Simulation summary

Calculations on orthorhombic Cd2Cs3Br3Cl4 (space group Immm) with r2SCAN+rVV10 shifted to the HSE06 gap yield a refractive index at long wavelengths of 1.79, an electronic permittivity of 3.19, a refractive index at 589 nm of 1.83, a birefringence at long wavelengths of 0.032, a birefringence at 589 nm of 0.040 and a Abbe number of 25.

Calculations on orthorhombic NiSrGe (space group Pnma) with r²SCAN yield a shear modulus of 28.4 GPa, a Young's modulus of 72.0 GPa, a Poisson ratio of 0.27, a density of 5.38 g/cm³, a hydrostatic bulk modulus of 49.8 GPa and a universal anisotropy index of 1.7.

With r²SCAN, we obtain for orthorhombic Au5Pd (space group Cmmm) (on the lattice of NiAu5) (remark: without LO-TO splitting) a top optical phonon of 176 cm⁻¹.

Calculations on neutral gallium on the iridium site in orthorhombic Al2GaCuIr2Ti3 (space group Amm2) (27-atom cell) with HSE06 yield a density of states within about 0.4 eV of the Fermi level of 0.394 states/eV per atom.

With r2SCAN+rVV10, we obtain for BaAu2SbSe4 (space group I222) a site moments (Sb) of 0.07 μB and a site moments (Se) of 0.11 μB.

With MACE-MPA-0+D3(BJ) (machine-learned potential), we obtain for monoclinic CdCaSrTeO6 (space group Cm) (remark: without LO-TO splitting) a top optical phonon of 700 cm⁻¹.

With r2SCAN+rVV10 shifted to the HSE06 gap, we obtain for monoclinic Tl6Br3ClF2 (space group C2/m) a refractive index at 589 nm (at 10° from a) of 2.35, a refractive index at 589 nm (along b) of 2.36 and a refractive index at 589 nm (nearly perpendicular to the ab plane) of 2.47.

Calculations on cubic SnAuCu (space group F-43m) with r2SCAN-L yield a calculated band gap of 0.00 eV.